Calculated properties

## tetragonal Al<sub>4</sub>CuIr<sub>2</sub>Ru (space group P4mm)
DFT-PBEsol results
volume of the unit cell (Z = 1): 105.5 Å³

## cubic TiS (space group Fm-3m)
GFN1-xTB (tight binding) results
volume of the unit cell: 133.1 Å³
number of atoms in the cell: 8
volume per atom: 16.64 Å³

## rhombohedral Al<sub>3</sub>MnLi<sub>2</sub>NaO<sub>7</sub> (space group R3m)
r2SCAN+U results
volume of the unit cell (hexagonal axes): 376.3 Å³
number of atoms in the cell: 42
volume per atom: 8.960 Å³

## tetragonal IrNaRb<sub>2</sub>Cl<sub>6</sub> (space group I4/m)
PET-MAD-S 1.6 (machine-learned potential) results
volume of the unit cell (Z = 2): 519.8 Å³

## cubic Zr<sub>3</sub>MgO (space group Pm-3m)
DFT-HSE06 results
volume of the unit cell: 90.51 Å³
number of atoms in the cell: 5

## hexagonal GaPtMg (space group P6<sub>3</sub>/mmc)
revTPSS results
volume of the unit cell (Z = 2): 95.69 Å³
volume per atom: 15.95 Å³

## orthorhombic SnHfSi<sub>2</sub>O<sub>8</sub> (space group Immm)
DFT-PBEsol results
volume of the unit cell: 240.8 Å³
number of formula units Z: 2

## orthorhombic Ti<sub>3</sub>CBi (space group Cmcm)
r2SCAN+rVV10 results
volume of the unit cell: 319.6 Å³
number of formula units Z: 4